Simulation summary

| compound | symmetry | system | theory | result | experiment |
|---|---|---|---|---|---|
| RuNb₅ | No. 65 | - | r2SCAN | minimum optical phonon frequency ω_min at the Γ point (imaginary modes negative) 117.4 cm⁻¹ | - |
| litharge (PbO) | - | - | rVV10 | minimum optical phonon frequency ω_min at the Γ point (imaginary modes negative) 81.25 cm⁻¹ | - |
| ordered Sn₀.₅Si₀.₅PbO₄ | No. 12 | - | PBEsol | minimum optical phonon frequency ω_min at the Γ point (imaginary modes negative) 64.24 cm⁻¹ | - |
| CdAlSiN3 | P21 | +1.5% biaxial strain in the (100) plane | HSEsol | minimum optical phonon frequency ω_min at the Γ point (imaginary modes negative) 114.8 cm⁻¹ | - |
| MgRh₂Ca₂ | No. 71 | - | PBEsol | minimum optical phonon frequency ω_min at the Γ point (imaginary modes negative) 73.36 cm⁻¹ | - |
| chalcopyrite AlAgS₂ | - | +2% [001] uniaxial strain | r2SCAN | minimum optical phonon frequency ω_min at the Γ point (imaginary modes negative) 38.34 cm⁻¹; mean high-frequency relative permittivity 5.260; orientationally averaged refractive index in the long-wavelength limit 2.293; n_e − n_o -0.058 | unstrained AlAgS2 (chalcopyrite, I-42d): refractive index 2.3 |
| Au₈SF₆ | No. 148 | - | PBEsol | minimum optical phonon frequency ω_min at the Γ point (imaginary modes negative) 12.27 cm⁻¹ | - |
| Ga₃Sr₃Ge₂SbO₁₄ | No. 150 | under biaxial strain of -1.5% in the (0001) plane | r²SCAN+D3(BJ) | minimum optical phonon frequency ω_min at the Γ point (imaginary modes negative) 46.08 cm⁻¹; mean high-frequency relative permittivity 3.270; orientationally averaged refractive index in the long-wavelength limit 1.808; n_e − n_o 0.042 | - |
| C₁₈H₈N₄O₂ | No. 12 | pressure: 4 GPa | MACE-MPA-0+D3(BJ) (machine-learned potential) | minimum optical phonon frequency ω_min at the Γ point (imaginary modes negative) 81.98 cm⁻¹ | - |
| AuNaSe | No. 194 | - | PBEsol | minimum optical phonon frequency ω_min at the Γ point (imaginary modes negative) 28.91 cm⁻¹ | - |
| CdCa₄Ba | No. 123 | - | PBEsol | minimum optical phonon frequency ω_min at the Γ point (imaginary modes negative) 37.81 cm⁻¹ | - |
| SnPd₂Rh | No. 123 | - | r2SCAN | minimum optical phonon frequency ω_min at the Γ point (imaginary modes negative) 110.2 cm⁻¹ | - |
| VCu₂AgSe₄ | No. 111 | - | PET-MAD-S 1.6 (machine-learned potential) | minimum optical phonon frequency ω_min at the Γ point (imaginary modes negative) 43.90 cm⁻¹; mean κ_lat (T = 300 K) 1.739 W/m-K; basal-plane (⊥ c) lattice thermal conductivity at T = 300 K 1.993 W/m-K; c-axis component of the lattice thermal conductivity tensor at 300 K 1.230 W/m-K; orientation-averaged phonon thermal conductivity at 300 K for isotopically pure material 1.749 W/m-K | - |
| ZnSnS₂ | No. 166 | - | r2SCAN | minimum optical phonon frequency ω_min at the Γ point (imaginary modes negative) -85.95 cm⁻¹ | - |
| GaZn₂W | No. 123 | - | HSE06 | minimum optical phonon frequency ω_min at the Γ point (imaginary modes negative) 134.7 cm⁻¹ | - |
| GaTaSeCl₄ | No. 5 | - | rVV10 | minimum optical phonon frequency ω_min at the Γ point (imaginary modes negative) 26.98 cm⁻¹ | - |
| Hg₂Mg₂Ca | No. 139 | - | PBEsol | minimum optical phonon frequency ω_min at the Γ point (imaginary modes negative) 51.45 cm⁻¹ | - |
| Nb₂ScB₆ | No. 191 | - | PBEsol | minimum optical phonon frequency ω_min at the Γ point (imaginary modes negative) 239.2 cm⁻¹; basal-plane resistivity due to electron-phonon scattering at 300 K 6.640 μΩ·cm; 300 K lattice-scattering resistivity along c 7.570 μΩ·cm; e-ph coupling constant 0.289; conduction-electron mean free path at 300 K 16.41 nm | - |
| Sn₂Cd₂MgTe₅ | No. 119 | - | r2SCAN | minimum optical phonon frequency ω_min at the Γ point (imaginary modes negative) -35.75 cm⁻¹ | - |
| Li₃PS₃ | No. 160 | - | PBEsol | minimum optical phonon frequency ω_min at the Γ point (imaginary modes negative) 126.2 cm⁻¹ | - |
| CsInBiH | P3m1 | - | MACE-MPA-0 (machine-learned potential) | minimum optical phonon frequency ω_min at the Γ point (imaginary modes negative) 49.57 cm⁻¹ | - |
| TiSc₂CaO₆ | No. 146 | - | MACE-MPA-0 (machine-learned potential) | minimum optical phonon frequency ω_min at the Γ point (imaginary modes negative) 158.6 cm⁻¹ | - |
| Al₃Rh₂ | No. 164 | lattice fixed to that of Pt₂Al₃ | HSE06 | minimum optical phonon frequency ω_min at the Γ point (imaginary modes negative) 154.7 cm⁻¹ | - |
| Cd₂Sn₂As₂BiSb | No. 5 | pressure: 2 GPa | PBEsol | minimum optical phonon frequency ω_min at the Γ point (imaginary modes negative) 22.49 cm⁻¹ | - |
| BiInCd₂O₆ | No. 146 | - | vdW-DF-cx | minimum optical phonon frequency ω_min at the Γ point (imaginary modes negative) 96.92 cm⁻¹ | - |
| SrZn2GaSi | I4mm | - | HISS | minimum optical phonon frequency ω_min at the Γ point (imaginary modes negative) 92.06 cm⁻¹ | - |
| GeSbSe3 | R-3 | - | rVV10 | minimum optical phonon frequency ω_min at the Γ point (imaginary modes negative) 34.50 cm⁻¹ | - |
| InGa4BSb6 | P3m1 | - | r2SCAN | minimum optical phonon frequency ω_min at the Γ point (imaginary modes negative) 28.72 cm⁻¹ | - |
| Ta10VCr | C2/m | - | PET-OMat-S (machine-learned potential) | minimum optical phonon frequency ω_min at the Γ point (imaginary modes negative) 76.02 cm⁻¹ | - |
| Sr₃SSe₂ | No. 164 | +1% strain along [1-100], no Poisson relaxation | r2SCAN | minimum optical phonon frequency ω_min at the Γ point (imaginary modes negative) 77.54 cm⁻¹ | - |
| Mo₂TiSe₆ | No. 156 | (0001)-plane biaxial strain: -1.5%, cell clamped out of plane | rVV10 | minimum optical phonon frequency ω_min at the Γ point (imaginary modes negative) 21.50 cm⁻¹ | - |
| SrNaP | No. 129 | - | PET-OMat-S (machine-learned potential) | minimum optical phonon frequency ω_min at the Γ point (imaginary modes negative) 54.37 cm⁻¹ | - |